Calculated properties

Task: estimate the r2SCAN result for B2Ir2Zn [I4/mmm, tetragonal].
Answer: minimum B–B interatomic distance 2.10 Å, first-neighbor distance r(Ir–B) 2.15 Å and first-neighbor distance r(Ir–Zn) 2.64 Å

Task: estimate the r2SCAN+rVV10 result for C11H19NO [P21, monoclinic].
Answer: first-neighbor distance r(H–O) 1.00 Å, first-neighbor distance r(H–N) 1.01 Å, first-neighbor distance r(C–H) 1.08 Å, minimum C–C interatomic distance 1.33 Å and first-neighbor distance r(C–O) 1.43 Å